{"compound": "TlCuI2 (thallium copper iodide)", "space_group": "#119", "method": "r2SCAN+rVV10", "density [g/cm³]": 6.84, "energy above competing phases [meV/atom]": 36, "cohesive energy [eV/atom]": 2.78}
{"compound": "SrTeO3", "space_group": "#14", "method": "r2SCAN meta-GGA", "density [g/cm³]": 5.09, "energy above competing phases [meV/atom]": -11, "cohesive energy [eV/atom]": 4.62, "experimental value": "SrTeO3 (phase not stated): density = 4.82 g/cm³"}
{"compound": "Ba2IrNbO6 (barium iridium niobium oxide)", "space_group": "#225", "method": "r2SCAN meta-GGA", "density [g/cm³]": 8.16, "energy above competing phases [meV/atom]": 10, "cohesive energy [eV/atom]": 6.08}
{"compound": "Hf3Ge2B4", "space_group": "#166", "system": "no spin", "method": "DFT (PBE)", "density [g/cm³]": 10.19, "cohesive energy [eV/atom]": 6.48, "states at Fermi level [per eV per atom]": 0.16}
{"compound": "P2S2I4", "space_group": "#12", "method": "r2SCAN+D4", "density [g/cm³]": 3.33, "energy above competing phases [meV/atom]": 34}
{"compound": "KUTaO6 (potassium uranium tantalum oxide)", "space_group": "#129", "method": "r2SCAN meta-GGA", "density [g/cm³]": 6.82, "energy above competing phases [meV/atom]": 43, "cohesive energy [eV/atom]": 6.52}
{"compound": "YbCdGe (ytterbium cadmium germanide)", "space_group": "#189", "method": "r2SCAN meta-GGA", "density [g/cm³]": 8.91, "energy above competing phases [meV/atom]": -44, "cohesive energy [eV/atom]": 2.93, "states at Fermi level [per eV per atom]": 0.15}
{"compound": "Tl2HgGeS4", "space_group": "#121", "method": "r2SCAN+rVV10", "density [g/cm³]": 6.84, "energy above competing phases [meV/atom]": 7, "cohesive energy [eV/atom]": 3.15}
{"compound": "intermetallic WPd8", "space_group": "#139", "method": "DFT (PBE)", "density [g/cm³]": 12.54, "energy above competing phases [meV/atom]": -69, "cohesive energy [eV/atom]": 4.36, "states at Fermi level [per eV per atom]": 0.75}
{"compound": "HfSn3Si2Ge2O16", "space_group": "Pmm2", "method": "DFT (PBEsol)", "density [g/cm³]": 6.598, "mean distance to the nearest neighbour [Å]": 1.864, "lattice constant a [Å]": 6.389, "lattice constant b [Å]": 6.503, "lattice constant c [Å]": 6.009, "mean distance from Sn to its 6 nearest neighbours [Å]": 2.050}
{"compound": "CsFeSbAs", "space_group": "#139", "method": "r2SCAN+rVV10", "density [g/cm³]": 5.35, "energy above competing phases [meV/atom]": 73, "cohesive energy [eV/atom]": 3.22, "states at Fermi level [per eV per atom]": 0.42}
{"compound": "intermetallic LiNiPd2", "space_group": "#65", "method": "r2SCAN meta-GGA", "density [g/cm³]": 8.95, "cohesive energy [eV/atom]": 3.82, "states at Fermi level [per eV per atom]": 0.65}
{"compound": "ordered RbBa0.5Ca0.5Br3", "space_group": "#14", "method": "r2SCAN+rVV10", "density [g/cm³]": 3.65, "cohesive energy [eV/atom]": 3.73}
{"compound": "Ba2S3 (barium sulfide)", "space_group": "#109", "method": "r2SCAN+rVV10", "density [g/cm³]": 4.33, "cohesive energy [eV/atom]": 4.69, "experimental value": "density = 4.13 g/cm³ (single crystal, X-ray density, X-ray diffraction)"}
{"compound": "AgMgF5", "space_group": "C2/c", "method": "r2SCAN meta-GGA", "density [g/cm³]": 4.04, "energy above competing phases [meV/atom]": 19, "cohesive energy [eV/atom]": 3.57}
{"compound": "intermetallic Li2CoAl3", "space_group": "#164", "method": "r2SCAN meta-GGA", "density [g/cm³]": 3.31, "cohesive energy [eV/atom]": 3.34, "states at Fermi level [per eV per atom]": 0.37}